At the DFT-r2SCAN level, Zr2Ni2Cu (P4/mbm) shows a lightness (L*) of 79, a CIELAB a* (+ red, − green) of 0.00, a CIELAB yellow-blue coordinate b* of 1 and a metric chroma C*ab of 1.
According to r2SCAN + SOC, FrK2TaTe4 (I-42m) has an energy separation between the VBM and the split-off band of 0.42 eV, a magnitude of the valence-band spin splitting of 6 meV, a spin-splitting coefficient αVB of 0.17 eV Å, a CB spin splitting of 2 meV and a spin-splitting parameter α of the conduction band of 0.10 eV Å.